Compound	Space group	Functional	Result
fluorite calcium fluoride	-	PBEsol	unit-cell volume 159.6 Å³; number of atoms in the cell 12
MgHg2Te3	P-3m1, No. 164	HSE06	unit-cell volume (Z = 1) 165.7 Å³; volume per atom 27.62 Å³